crystal & symmetry & system & functional & result \\
\hline
Bi₂O₂Se & C2/c, no. 15 & - & r²SCAN+rVV10 & exfoliation energy 41.5 meV/Å²; exfoliation energy 196 meV/atom; exfoliation energy without relaxing the layer 50.6 meV/Å² \\
C8H14O4 & P21/c & - & r²SCAN+rVV10 & formation energy -0.48 eV per atom \\
NaLi₂GdBi₂ & P3̄m1, no. 164 & - & DFT-r2SCAN & band centre from the valence band top (filled shells, Bi 6p) -2.30 eV \\
ScSi₂ & Cmcm, no. 63 & - & DFT-r2SCAN & bulk modulus 94 GPa \\
TlYSeS & P6̄m2, no. 187 & - & r²SCAN+rVV10 & distance to the next valence band 0.80 eV \\
CsSbCl6 & R-3 & +1.2% biaxial strain in the (0001) plane & r²SCAN+D3(BJ)-ATM & volume 30.2 Å³ per atom \\
Rb₂CdUSe₄ & P2/m, no. 10 & - & r²SCAN+rVV10 & distance to the next valence band of its spin 0.39 eV \\
La3GaSn6 & Cmmm & - & DFT-r2SCAN & interband ε2 (3 eV) 14; interband ε2 (5 eV) 8.5 \\
La₄AuAl₃ & P4/mmm, no. 123 & - & DFT-r2SCAN & mean Bader basin volume (La) 24.8 Å³; mean Bader basin volume (Au) 30.5 Å³; mean Bader basin volume (Al) 29.9 Å³ \\
Ti3TaN & Pm-3m & - & PBEsol+DMFT at 600 K with a fixed double counting & magnetic ions' share of the states at the poorer edge of the gap by DMFT, taken as 0 if there is no gap or a wide band sets it 0.00 % \\
V₂Pd₂C & R3̄m, no. 166 & - & DFT-r2SCAN & interband ε2 (3 eV) 16; interband ε2 (5 eV) 9.6 \\
LaIrGe & P-6m2 & - & DFT-r2SCAN & resistivity times mean free path, ρλ (in the basal plane) 12.02 10⁻¹⁶ Ω m²; resistivity times mean free path, ρλ (along c) 14.13 10⁻¹⁶ Ω m² \\
farringtonite Mg₃(PO₄)₂ & P2₁/c, no. 14 & conduction electrons & r²SCAN + SOC & Seebeck coefficient at 300 K (doping 1e+18 per cm³) -406 μV/K; Seebeck coefficient at 300 K (doping 1e+19 per cm³) -215 μV/K; Seebeck coefficient at 300 K (doping 1e+20 per cm³) -69 μV/K \\
ZrPtCuZn & F4̄3m, no. 216 & - & DFT-r2SCAN & interband ε2 (3 eV) 13; interband ε2 (5 eV) 14 \\
La3Co2Ga3 & C2/m & - & DFT-r2SCAN & interband ε2 (3 eV) 15; interband ε2 (5 eV) 7.3 \\
KCaAsCl6 & P312 & - & r²SCAN+rVV10 & energy above hull 62 meV/atom; cohesive energy 3.37 eV/atom; density 2.32 g/cm³ \\